First-principles data

When Sr3Ni2Si3 in Cmcm is calculated with r2SCAN, the absorptive part of the interband relative permittivity at 3 eV is 6.9 and the absorptive part of the interband relative permittivity at 5 eV is 6.2. When Sc6Ru7Ga16 in Fm-3m is calculated with r2SCAN, the absorptive part of the interband relative permittivity at 3 eV is 9.3 and the absorptive part of the interband relative permittivity at 5 eV is 9.8. When La3Mg3IrPt2 in P-62m is calculated with r2SCAN, the absorptive part of the interband relative permittivity at 3 eV is 11 and the absorptive part of the interband relative permittivity at 5 eV is 7.1. When Ga₆Mg₂₃ in Fm3̄m, #225 is calculated with r2SCAN, the absorptive part of the interband relative permittivity at 0.5 eV is 102, the absorptive part of the interband relative permittivity at 0.75 eV is 81, the absorptive part of the interband relative permittivity at 1 eV is 61, the absorptive part of the interband relative permittivity at 1.25 eV is 49, the absorptive part of the interband relative permittivity at 1.5 eV is 39 and the absorptive part of the interband relative permittivity at 2 eV is 23.